Computed values

ZnO(10-10) covered by ZrNi2Si2 by r²SCAN -> specific interfacial energy 0.03 J m-2
ZrRuSi on AlGaSb2(001) by r²SCAN -> specific interfacial energy 1.07 J m-2